First-principles data

compound, case, functional, binding energy per unit area between the two layers [J/m²]
GaInSe2, "free-standing 2D crystal, two monolayers in the same orientation, selenium above gallium", MACE-MPA-0+D3(BJ) (machine-learned potential), 0.283
ZrSeHI, "free-standing 2D crystal, two monolayers in the same orientation, selenium above zirconium", r²SCAN+D3(BJ), 0.327